{"formula": "rhombohedral PbGeO3", "sg": "R-3", "xc": "DFT (PBE)", "volume of the conventional unit cell (hexagonal axes) [Å³]": 539.4, "number of formula units Z": 6}
{"formula": "rhombohedral MoNbCN", "sg": "R3m", "xc": "MACE-MPA-0 (machine-learned potential)", "volume of the conventional unit cell (hexagonal axes) [Å³]": 128.8, "number of atoms in the cell": 12}
{"formula": "rhombohedral InAlZnO4", "sg": "R3m", "xc": "DFT (PBEsol)", "volume of the conventional unit cell (hexagonal axes, 21 atoms) [Å³]": 234.9}
{"formula": "hexagonal LiZnSb", "sg": "P63mc", "xc": "r2SCAN meta-GGA", "volume of the conventional unit cell (Z = 2) [Å³]": 121.3, "volume per atom [Å³]": 20.22}